Computed values

Q: What does r²SCAN+rVV10 give for Pm-3m TiRe(100) on Fm-3m PbPo(100) (remark: this method failed a lab check: work of separation)?
A: The W$_{sep}$ is 2.39 J/m².

Q: What does r²SCAN+rVV10 give for a hexagonal GaN (10-10)/enargite-type Cu$_{3}$PSe$_{4}$ (110) stack?
A: The W$_{sep}$ is 0.886 J/m², the d$_{min}$ (film–substrate) is 1.90 Å and the interface dipole is -0.0930 eV.

Task: estimate the r²SCAN+rVV10 result for an orthorhombic AlGaN$_{2}$ (100) [wurtzite (11-20)]/orthorhombic AlInN$_{2}$ (010) [wurtzite (10-10)] stack.
Answer: W$_{sep}$ 1.90 J/m², d$_{min}$ (film–substrate) 1.60 Å and interface dipole -0.04 eV

Task: estimate the r²SCAN+rVV10 result for a tetragonal Mo$_{5}$Si$_{3}$ (110)/trigonal Te (10-10) stack (remark: this method failed a lab check: work of separation).
Answer: W$_{sep}$ 2.58 J/m²

Q: What does r²SCAN+rVV10 give for a tetragonal Ba$_{2}$CaWO$_{6}$ (001)/tetragonal HfO$_{2}$ (001) stack?
A: The W$_{sep}$ is 1.49 J/m², the d$_{min}$ (film–substrate) is 2.08 Å and the interface dipole is -1.79 eV.

Task: estimate the r²SCAN+rVV10 result for Fd-3m Si(111) on Pbam Ca2SnO4(010).
Answer: W$_{sep}$ 2.51 J/m², d$_{min}$ (film–substrate) 1.64 Å and interface dipole 0.117 eV

Q: What does r²SCAN+rVV10 give for a cubic TmAu (100)/orthorhombic TiSi (110) stack, fit 2?
A: The W$_{sep}$ is 2.63 J/m², the d$_{min}$ (film–substrate) is 2.68 Å and the work function of TmAu minus that of TiSi is -0.761 eV.

Q: What does r²SCAN+rVV10 give for the I-42d ZnSnAs2(110)/Fm-3m Cs2PtCl6(110) interface?
A: The W$_{sep}$ is 0.229 J/m², the d$_{min}$ (film–substrate) is 2.45 Å and the interface dipole is -0.653 eV.

Task: estimate the r²SCAN+rVV10 result for a tetragonal HgCdTe$_{2}$ (100) [zincblende (110)]/orthorhombic Sr$_{2}$Nb$_{2}$O$_{7}$ (010) stack.
Answer: W$_{sep}$ 0.227 J/m², d$_{min}$ (film–substrate) 3.13 Å and interface dipole -0.242 eV

Q: What does r²SCAN+rVV10 give for a hexagonal Re (0001)/trigonal Er$_{2}$O$_{2}$Se (0001) stack (remark: this method failed a lab check: work of separation)?
A: The W$_{sep}$ is 1.57 J/m².

Task: estimate the r²SCAN+rVV10 result for a hexagonal Ru (10-11)/orthorhombic TiSi (001) stack, fit 4.
Answer: W$_{sep}$ 4.87 J/m², d$_{min}$ (film–substrate) 2.27 Å and work function of Ru minus that of TiSi 1.02 eV

Q: What does r²SCAN+rVV10 give for an anti-ThCr2Si2-type Gd$_{2}$BiO$_{2}$ (001)/orthorhombic Y$_{3}$Ge$_{5}$ (011) stack?
A: The W$_{sep}$ is 2.01 J/m², the d$_{min}$ (film–substrate) is 2.97 Å and the work function of Gd$_{2}$BiO$_{2}$ minus that of Y$_{3}$Ge$_{5}$ is -0.61 eV.